Ga₂Y (space group P6/mmm) was studied in r2SCAN, harmonic, where its r2SCAN frequency of the lowest optical mode at Γ (negative values denote imaginary frequencies) equals 44 cm⁻¹, its r2SCAN frequency of the highest-lying Γ phonon before the LO-TO correction equals 275 cm⁻¹, its lowest cell-doubling phonon frequency (r2SCAN, negative if imaginary) equals 53 cm⁻¹, its largest imaginary phonon frequency (r2SCAN, given as negative, 0 if none) equals 0 cm⁻¹, its phonon cutoff frequency from r2SCAN equals 282 cm⁻¹ and its first moment of the normalized r2SCAN phonon density of states equals 148 cm⁻¹.
Within r2SCAN, harmonic, Al₃TiC₃ (space group P6₃/mmc) is found to have a r2SCAN frequency of the lowest optical mode at Γ (negative values denote imaginary frequencies) of 122 cm⁻¹, a r2SCAN frequency of the highest-lying Γ phonon before the LO-TO correction of 847 cm⁻¹, a lowest cell-doubling phonon frequency (r2SCAN, negative if imaginary) of -74 cm⁻¹, a largest imaginary phonon frequency (r2SCAN, given as negative, 0 if none) of -74 cm⁻¹ and a phonon cutoff frequency from r2SCAN of 877 cm⁻¹.
AlAsO₄ (space group I-4) was studied in r2SCAN+rVV10, harmonic, where its r2SCAN frequency of the lowest optical mode at Γ (negative values denote imaginary frequencies) equals 149 cm⁻¹, its r2SCAN frequency of the highest-lying Γ phonon before the LO-TO correction equals 970 cm⁻¹, its lowest cell-doubling phonon frequency (r2SCAN, negative if imaginary) equals 40 cm⁻¹, its largest imaginary phonon frequency (r2SCAN, given as negative, 0 if none) equals 0 cm⁻¹, its phonon cutoff frequency from r2SCAN equals 1030 cm⁻¹ and its first moment of the normalized r2SCAN phonon density of states equals 469 cm⁻¹.
Within r2SCAN+rVV10, harmonic, B8 MgTe (element: Te) is found to have a r2SCAN frequency of the lowest optical mode at Γ (negative values denote imaginary frequencies) of 95 cm⁻¹, a r2SCAN frequency of the highest-lying Γ phonon before the LO-TO correction of 311 cm⁻¹, a lowest cell-doubling phonon frequency (r2SCAN, negative if imaginary) of 53 cm⁻¹, a largest imaginary phonon frequency (r2SCAN, given as negative, 0 if none) of 0 cm⁻¹, a phonon cutoff frequency from r2SCAN of 311 cm⁻¹ and a first moment of the normalized r2SCAN phonon density of states of 140 cm⁻¹.
Within harmonic phonons (r2SCAN, with PBEsol+U's Born charges), Ca3Mo2O7 (space group Cmc21) (element: O) is found to have a r2SCAN frequency of the lowest optical mode at Γ (negative values denote imaginary frequencies) of 94 cm⁻¹, a r2SCAN frequency of the highest-lying Γ phonon before the LO-TO correction of 690 cm⁻¹, a lowest cell-doubling phonon frequency (r2SCAN, negative if imaginary) of 57 cm⁻¹, a largest imaginary phonon frequency (r2SCAN, given as negative, 0 if none) of 0 cm⁻¹, a phonon cutoff frequency from r2SCAN of 734 cm⁻¹ and a first moment of the normalized r2SCAN phonon density of states of 324 cm⁻¹.